Computed values

r2SCAN run on VO (vanadium(II) oxide) [C2/m] finished: largest atomic moment = 1.46 μB, magnetisation = 0.00 T, size of the spin polarisation at Fermi level = 0.00 %
r2SCAN run on La2NbO5 [P2_1/c] finished: largest atomic moment = 0.35 μB, magnetisation = 0.00 T, lead of parallel spins over the best other order = -26 meV per magnetic atom
r2SCANh run on Bi8OsSb3S16Br4 [P-1] (remark: the magnetic order is undecided) finished: largest atomic moment = 0.39 μB, magnetisation = 0.00 T
r2SCAN+U run on Lu2Mn3Sb3O14 [C2/m] (remark: the magnetic order is undecided) finished: largest atomic moment = 4.32 μB, magnetisation = 0.18 T, lead of parallel spins over the best other order = -1 meV per magnetic atom